When Y3O3Se [R-3] is calculated with r²SCAN, the vibrational free energy (50 K) is 50 meV/atom, the vibrational free energy (100 K) is 48 meV/atom, the vibrational free energy (200 K) is 36 meV/atom, the vibrational free energy (298 K) is 16 meV/atom, the vibrational free energy (600 K) is -87 meV/atom and the vibrational free energy (1000 K) is -280 meV/atom. When orthorhombic Ni3CuO4 [#65] (at T = 300 K) is calculated with r2SCAN+U, the lattice thermal conductivity is 17 W/(m K), the isotopically pure lattice thermal conductivity is 17 W/(m K), the lattice thermal conductivity in 100 nm grains is 9.3 W/(m K), the lattice thermal diffusivity is 4.6 mm²/s, the isochoric heat capacity is 3.65 MJ/(m³ K) and the heat capacity weighted anharmonic linewidth percent of frequency is 2.0. When monoclinic Tb5S7 [#12] is calculated with r²SCAN, the bulk modulus is 84 GPa. We ran r²SCAN on monoclinic Ag2Ba3Ge2 [#12] and found that its reflectance (450 nm) is 38 %, its reflectance (550 nm) is 46 %, its reflectance (633 nm) is 43 % and its reflectance (650 nm) is 43 %. When a neutral vacant zirconium site in D023-Ga3Zr (Zr-rich) is calculated with r²SCAN, the unrelaxed formation energy is 2.99 eV and the change of net moment is 0.0 μB. We ran r²SCAN on B20 AlPd and found that its mean Bader basin volume (Pd) is 22.2 Å³ and its mean Bader basin volume (Al) is 6.6 Å³. When tetragonal CoMnSi4 [#123] is calculated with r²SCAN, the bulk modulus is 183 GPa. We ran r2SCAN+rVV10 on a cubic SrTiO3(100)/monoclinic ZrS3(001) stack and found that its shortest distance across is 3.08 Å. When wurtzite magnesium telluride [#186] is calculated with GW (G0W0 from r2SCAN), the theoretical band gap is 4.08 eV. In experiments on it, the band gap is 3.49 eV (β, wurtzite, direct). When monoclinic Zn2SrK2O4 [#12] is calculated with r²SCAN, the mean on site force constant (K) is 44 N/m, the mean on site force constant (Sr) is 143 N/m, the mean on site force constant (Zn) is 176 N/m and the mean on site force constant (O) is 135 N/m. When a B2 YAg(110)/cubic YPd3(110) stack is calculated with r2SCAN+rVV10, the work of separation is 3.55 J/m², the shortest distance across is 2.67 Å and the contact potential is -1.03 eV. When rhombohedral B7As3Sb4 [#146] ((0001) biaxial strain, ε = -1.2%) is calculated with mTASK, the mean electron mass is 0.28 electron masses.